| compound | space group | functional | result |
|---|---|---|---|
| Sc4AgZn2Ga | R-3m, No. 166 | r2SCAN | V_zz(Ga) -0.54 ×10²¹ V/m²; gallium electric field gradient (EFG) asymmetry parameter 0.00; abs(C_Q) for Ga 2.24 MHz; highest ν_NQR(Ga) 1.12 MHz |
| Ca2LaNbO6 | R3, No. 146 | r2SCAN shifted to the HSE06 gap | long-wavelength refractive index 1.99; high-frequency relative permittivity 3.95; index of refraction n for 589 nm light 2.03; static electronic birefringence 0.051; birefringence Δn at 589 nm 0.055; Abbe no. 33 |